Simulation summary

With DFT (r2SCAN), we obtain for tetragonal CaAuAl (P4/nmm, tetragonal) a per-atom electron population of the occupied Au(5d) states of 9.7, a centroid of the occupied Au 5d PDOS (E_F = 0) of -5.35 eV, a per-atom electron population of the occupied Al(3p) states of 2.6 and a centroid of the occupied Al 3p PDOS (E_F = 0) of -3.30 eV. With r²SCAN with spin–orbit coupling, we obtain for rhombohedral Sb₄Te₃ (R3̄m, rhombohedral) (remark: The undoped crystal's own electrons and holes change the coefficient by 10 μV/K or more up to 10²⁰ per cm³ at 300 K, up to 10²⁰ at 600 K and up to 10²⁰ at 900 K, and the second set's often at heavier doping and lower temperature too. Those values, of which some even have their sign reversed, hang on the overlap, and on giving electrons and holes the same relaxation time. r2SCAN can close a real gap. HSE06 gives these bands no gap) an intrinsic σ/τ along the a axis at 300 K of 11 ×10¹⁸ per Ω m s, an intrinsic σ/τ along the a axis at 600 K of 11 ×10¹⁸ per Ω m s and an intrinsic σ/τ along the a axis at 900 K of 14 ×10¹⁸ per Ω m s. With DFT (r2SCAN), we obtain for trigonal YCu₂ScO₄ (P3̄m1, trigonal) a band-gap shift per unit pressure of 5.6 meV/GPa, a calculated change in band gap per unit volumetric strain of -0.73 eV, a calculated rate of change of the minimum vertical gap with the natural logarithm of volume of -0.55 eV and a bulk modulus of 131 GPa. Calculations on N on Se's site in Ba3InSe4Br (I4/mcm) (in the growth that favours it most) with r²SCAN+rVV10 with HSE06 band edges yield a formation energy E_f of the defect with charge +3 for a Fermi level at the top of the valence band of 1.60 eV, a formation energy E_f of the defect with charge +2 for a Fermi level at the top of the valence band of 1.92 eV, a formation energy E_f of the defect with charge +1 for a Fermi level at the top of the valence band of 2.47 eV, a formation energy E_f of the defect with charge 0 for a Fermi level at the top of the valence band of 3.57 eV and a formation energy E_f of the defect with charge -1 for a Fermi level at the top of the valence band of 4.80 eV. With DFT (r2SCAN), we obtain for hexagonal Mg₃Sn (P6₃/mmc, hexagonal) (at 300 K) a median mean free path of heat carriers of 4.4 nm, a median speed of heat-carrying phonons of 2.1 km/s and a median lifetime of heat-carrying phonons of 2.3 ps. With hybrid DFT (HSE06), we obtain for Co substituting for Hf (Co_Hf) in Al–Hf–O glass (25 at.% Al, 12.5 at.% Hf and 62.5 at.% O) (mean over sites) (remark: this method failed its lab check; a learned potential made the glass; only 1 of 6 sites gave a value) an effective electron–electron correlation energy U (charge state -1) of 1.45 eV. Calculations on Co2AlSi2 (P-3m1) (+3% biaxial strain in the (0001) plane, other dimensions held) with hybrid DFT (HSE06) yield a calculated energy band gap of 0.00 eV. Calculations on C15H19NO3 (P21) with r²SCAN+rVV10 yield a mean Bader atomic volume of carbon of 8.7 Å3, a mean Bader atomic volume of hydrogen of 6.3 Å3, a mean Bader atomic volume of oxygen of 16.1 Å3 and a mean Bader atomic volume of nitrogen of 10.4 Å3. With r²SCAN with spin–orbit coupling, we obtain for V2SiO4 (Fd-3m) a vanadium orbital moment m_orb for S ∥ c of -0.023 μ_B and a μ_orb of V (spins ∥ [110]) of -0.024 μ_B. Measurements on CaCO3 (R-3c) find a formation enthalpy of -288.4 kcal/mol (298 K, from sum of reaction enthalpies). Calculations on calcite (CaCO₃) with DFT (r2SCAN) yield a heat of formation of -2.43 eV/atom. Calculations on TlAgZrSeS2 (P21/m) with DFT (r2SCAN) yield an electron effective mass along the b axis of 0.79 m₀, an electron m* at 5° relative to [101] of 4.5 m₀ and an electron m* at 3° relative to [101̄] of 20 m₀. With DFT (r2SCAN), we obtain for tetragonal Pt₆SnTe₂ (I4mm, tetragonal) (remark: metallic, and in good metals electrons carry most of the heat) a bulk-to-shear modulus ratio of 4.46, a speed of longitudinal sound waves of 3.56 km/s, a transverse acoustic velocity of 1.48 km/s, a mean sound velocity v_m of 1.67 km/s, a T_Debye of 186 K and a κ_min of 0.51 W/(m K). With the RPA on the volume (on r²SCAN's orbitals), we obtain for orthorhombic Ag₂TaSbO₆ (Imm2, orthorhombic) a RPA equilibrium volume of 13.82 Å^3/atom. With r²SCAN+rVV10, we obtain for monoclinic Tl₂SrUSe₄ (P2/m, monoclinic) an energy offset ΔE to the next same-spin valence band of 0.31 eV. With DFT (r2SCAN), we obtain for monoclinic CsKGeSe₂S (C2/m, monoclinic) a r2SCAN-calculated gap in the absence of spin-orbit effects of 1.88 eV. Calculations on hexagonal SrRu₂O₆ (P6₃/mcm, hexagonal) with DFT (r2SCAN) yield an elastic constant C11 of 212 GPa, an elastic constant C12 of 121 GPa, an elastic constant C13 of 63.1 GPa, an elastic constant C33 of 112 GPa and an elastic constant C44 of 31.5 GPa. With r²SCAN+U, we obtain for triclinic CuNi₉O₁₀ (P1̄, triclinic) an rms displacement of Cu along the a axis at 298 K of 0.063 Å, an rms displacement of Cu along the b axis at 298 K of 0.066 Å, an rms thermal displacement of Cu atoms parallel to c at 298 K of 0.065 Å, an rms displacement of Ni along the a axis at 298 K of 0.060 Å, an rms displacement of Ni along the b axis at 298 K of 0.062 Å and an rms thermal displacement of Ni atoms parallel to c at 298 K of 0.062 Å. With r²SCAN+rVV10, we obtain for Pnma NiGe(001) on P63/mmc MoSe2(0001) (remark: this method failed a lab check: work of separation) a work of separation W_sep of 0.47 J/m^2. Calculations on rhombohedral PbOsF₆ (R3̄m, rhombohedral) with DFT-PBEsol yield a spin polarization P close to the Fermi level of -100 %, a C11 of 70.03 GPa, a C12 of 61.26 GPa, a C13 of 47.78 GPa, a C33 of 131.4 GPa and a C44 of 1.78 GPa. With r²SCAN+rVV10 with HSE06 band edges, we obtain for a cubic KF(100)/orthorhombic SrV₂O₆(001) stack a valence band step from SrV₂O₆ to KF of -1.50 eV and a conduction band step from SrV₂O₆ to KF of 2.69 eV. With DFT (r2SCAN), we obtain for tetragonal Pd₁₂Ga₃Sn (P4/mmm, tetragonal) an ε_2 at 3 eV excluding the intraband (Drude) term of 13 and an ε_2 at 5 eV excluding the intraband (Drude) term of 5.3. Calculations on monoclinic GaSiAsO₅ (P2₁, monoclinic) with r²SCAN+rVV10 yield a volume per atom of 13.1 Å^3/atom. Calculations on 211 MAX phase V₂AlC with DFT (r2SCAN) yield a volume per atom of 11.9 Å^3/atom. Calculations on monoclinic TlBiO₄ (P2/c, monoclinic) with DFT (r2SCAN) yield a magnetization M of 0.00 Bohr magnetons per atom. Calculations on FeZrCl6 (P-31c) with r²SCAN+U+rVV10 (remark: the magnetic order is undecided) yield a magnetization M of 0.00 Bohr magnetons per atom. Calculations on monoclinic Ca₄Hf₄O₁₁ (Pm, monoclinic) with DFT (r2SCAN) (remark: without LO-TO splitting) yield a highest optical phonon frequency at Γ of 791 1/cm. Calculations on monoclinic LaP₅ (P2₁/m, monoclinic) with r²SCAN with spin–orbit coupling (remark: The undoped crystal's own electrons and holes change the coefficient by 10 μV/K or more up to 10¹⁸ per cm³ at 300 K, up to 10¹⁹ at 600 K and up to 10²⁰ at 900 K, and the second set's often at heavier doping and lower temperature too. Those values, of which some even have their sign reversed, hang on the gap, and on giving electrons and holes the same relaxation time. r2SCAN usually makes a gap too narrow. HSE06 gives these bands a gap of 0.61 eV) yield an intrinsic carrier concentration at 300 K of 8.3e+16 cm⁻³, an intrinsic carrier concentration at 600 K of 5e+18 cm⁻³ and an intrinsic carrier concentration at 900 K of 2.6e+19 cm⁻³. Calculations on monoclinic Cu₃GeO₂(PO₄)₂ (P2₁/m, monoclinic) (at 300 K) with DFT (r2SCAN) yield a 50% thermal conductivity accumulation frequency of 52 1/cm. Calculations on tetragonal Fr₂NiF₄ (I4/mmm, tetragonal) with hybrid DFT (HSE06) yield a calculated direct band gap of 6.05 eV and a calculated SOC-corrected band gap of 5.89 eV. Calculations on monoclinic CuCr₂O₇ (C2/c, monoclinic) with r²SCAN+U+rVV10 yield a volume per atom of 13.9 Å^3/atom. With r²SCAN+U, we obtain for CoSc2SnO6 (R3) a heat of formation of -2.77 eV/atom. Calculations on rhombohedral Y₃TiNi₈ (R3m, rhombohedral) with DFT (r2SCAN) yield a small-sphere absorption in water over the 400–700 nm range of 15 μm²/μm³ and a small-sphere absorption in water over the 700–1350 nm range of 3.5 μm²/μm³.